Simulation summary

1. CaCoNiPb2 [P42/mmc]: HSE12 net spin moment 0.36 μB per atom